Simulation summary

orthorhombic Gd-Ag-Au compound GdAgAu (space group Imm2, no. 44) by r2SCAN meta-GGA -> density 11.62 g/cm³, cohesive energy 3.99 eV/atom, states at Fermi level 0.62 per eV per atom
Heusler InPt$_{2}$Sc by r2SCAN meta-GGA -> density 13.01 g/cm³, energy above competing phases 12 meV/atom, cohesive energy 5.46 eV/atom, states at Fermi level 0.43 per eV per atom
cubic Cu-Zn-Al compound Cu$_{2}$ZnAl (space group Fm$\bar{3}$m, no. 225) by GGA-PBE -> density 6.94 g/cm³, energy above competing phases 19 meV/atom, cohesive energy 3.05 eV/atom, states at Fermi level 0.19 per eV per atom
LaNi3B2 (space group P6/mmm), no spin by r2SCAN meta-GGA -> density 7.94 g/cm³, cohesive energy 5.36 eV/atom, states at Fermi level 0.794 per eV per atom
trigonal I$_{2}$Sr$_{2}$Te (space group P$\bar{3}$m1, no. 164) by r²SCAN+rVV10 -> density 4.41 g/cm³, energy above competing phases 9 meV/atom, cohesive energy 3.83 eV/atom
Na2MgS2 (space group P3m1) by r²SCAN+rVV10 -> density 2.12 g/cm³, energy above competing phases 82 meV/atom, cohesive energy 3.42 eV/atom
monoclinic B$_{2}$O$_{5}$Zn$_{2}$ (space group Cm, no. 8) by r²SCAN+rVV10 -> density 3.95 g/cm³, energy above competing phases 83 meV/atom, cohesive energy 5.52 eV/atom
hexagonal lanthanum rhodium telluride (LaRhTe) (space group P6$_{3}$/mmc, no. 194) by r2SCAN meta-GGA -> density 8.31 g/cm³, energy above competing phases 16 meV/atom, cohesive energy 5.16 eV/atom, states at Fermi level 0.27 per eV per atom
monoclinic CrH$_{2}$MnO$_{4}$ (space group P2$_{1}$/c, no. 14) by r²SCAN+U -> density 4.49 g/cm³
hexagonal TiAs (titanium monoarsenide) (space group P6$_{3}$/mmc, no. 194) by r²SCAN+rVV10 -> density 5.95 g/cm³, energy above competing phases -148 meV/atom, cohesive energy 5.07 eV/atom, states at Fermi level 0.46 per eV per atom
trigonal magnesium zinc chloride (Mg$_{2}$ZnCl$_{6}$) (space group P$\bar{3}$1m, no. 162) by r2SCAN meta-GGA -> density 2.63 g/cm³, energy above competing phases 15 meV/atom, cohesive energy 3.30 eV/atom
orthorhombic Hf-Zr-Pt compound HfZr$_{5}$Pt$_{3}$ (space group Fmmm, no. 69) by r2SCAN meta-GGA -> density 11.14 g/cm³, energy above competing phases 8 meV/atom, cohesive energy 6.58 eV/atom, states at Fermi level 0.95 per eV per atom
monoclinic InLiO$_{8}$Te$_{2}$ (space group C2/c, no. 15) by r2SCAN meta-GGA -> density 6.03 g/cm³, energy above competing phases 1 meV/atom, cohesive energy 4.00 eV/atom
cubic strontium cobalt hydride (SrCo$_{2}$H$_{6}$) (space group Fd$\bar{3}$m, no. 227) by r2SCAN meta-GGA -> density 4.87 g/cm³, energy above competing phases 9 meV/atom, cohesive energy 3.08 eV/atom, states at Fermi level 0.21 per eV per atom
monoclinic yttrium zirconium nitride (YZr$_{3}$N$_{5}$) (space group Cm, no. 8) by r2SCAN meta-GGA -> density 5.73 g/cm³, energy above competing phases 33 meV/atom, cohesive energy 6.85 eV/atom
cubic C$_{17}$Si$_{15}$ (space group I$\bar{4}$3m, no. 217) by r2SCAN meta-GGA -> density 3.23 g/cm³, cohesive energy 6.41 eV/atom
monoclinic AgAuCl$_{2}$F$_{2}$ (space group P2$_{1}$/c, no. 14) by optB86b-vdW -> density 5.74 g/cm³
hexagonal lithium strontium copper arsenide (LiSr$_{2}$CuAs$_{2}$) (space group P$\bar{6}$m2, no. 187) by r²SCAN+rVV10 -> density 4.85 g/cm³, energy above competing phases 16 meV/atom, cohesive energy 3.69 eV/atom
MgWN2 (space group P63/mmc) by r2SCAN meta-GGA -> density 10.13 g/cm³, cohesive energy 5.89 eV/atom
cubic thallium technetium oxide (TlTcO$_{3}$) (space group Fd$\bar{3}$m, no. 227) by GGA-PBEsol -> density 8.48 g/cm³, states at Fermi level 0.64 per eV per atom
MnPtBe (space group P-62m) by r2SCAN meta-GGA -> density 11.23 g/cm³, energy above competing phases 38 meV/atom, cohesive energy 4.83 eV/atom, states at Fermi level 0.35 per eV per atom
tetragonal B$_{2}$BeO$_{4}$ (space group I$\bar{4}$2d, no. 122) by r2SCAN meta-GGA -> density 3.43 g/cm³, cohesive energy 6.52 eV/atom
Zr6PbBi (space group Pm-3) by r2SCAN meta-GGA -> density 8.69 g/cm³, cohesive energy 5.16 eV/atom, states at Fermi level 1.213 per eV per atom
rhombohedral barium tungsten oxide (Ba$_{3}$W$_{2}$O$_{9}$) (space group R$\bar{3}$c, no. 167) by r2SCAN meta-GGA -> density 7.36 g/cm³, energy above competing phases 0 meV/atom, cohesive energy 6.32 eV/atom
Cs5MnOS3 (space group P-1) by GGA-PBE -> density 3.68 g/cm³, cohesive energy 3.06 eV/atom
V3GeC (space group Cmcm) by r2SCAN meta-GGA -> density 6.63 g/cm³, energy above competing phases -3 meV/atom, cohesive energy 5.64 eV/atom, states at Fermi level 0.55 per eV per atom
Zr2As3Se (space group P4/nmm) by r2SCAN meta-GGA -> density 6.88 g/cm³, energy above competing phases 48 meV/atom, cohesive energy 4.82 eV/atom, states at Fermi level 0.32 per eV per atom
cubic cadmium peroxide (space group Pa$\bar{3}$, no. 205) by r²SCAN+rVV10 -> density 6.47 g/cm³, energy above competing phases 176 meV/atom, cohesive energy 3.06 eV/atom
orthorhombic AcBiGe (space group Cmcm, no. 63) by r²SCAN+rVV10 -> density 9.18 g/cm³, energy above competing phases 48 meV/atom, cohesive energy 4.29 eV/atom, states at Fermi level 0.25 per eV per atom
trigonal BrCa$_{2}$H$_{2}$ (space group P$\bar{3}$m1, no. 164) by r²SCAN+rVV10 -> density 2.96 g/cm³, energy above competing phases 1 meV/atom, cohesive energy 3.26 eV/atom, states at Fermi level 0.24 per eV per atom
trigonal AsClMn$_{2}$ (space group P$\bar{3}$m1, no. 164) by r²SCAN+U+rVV10 -> density 3.84 g/cm³, states at Fermi level 0.031 per eV per atom
tetragonal FMgNZn (space group P4/mmm, no. 123) by r2SCAN meta-GGA -> density 4.72 g/cm³, energy above competing phases 207 meV/atom, cohesive energy 3.66 eV/atom